DFT results

Crystal, Symmetry, Functional, Energy separation ΔE to the next valence band [eV]
rhombohedral SrMgTe2 (strontium magnesium telluride), R-3m, r²SCAN+rVV10, 0.09
SrCd3O4, Cmmm, r2SCAN, 0.07
Rb4La3ScSe8, R-3m, r²SCAN+rVV10, 0.00
monoclinic K2AcScTe4 (potassium actinium scandium telluride), P2/m, r²SCAN+rVV10, 0.00